Within r²SCAN, LaHf2Ni9 [R-3m] is found to have a magnetic polarization J of 0.034 T and an electron spin polarisation at εF of -41 %.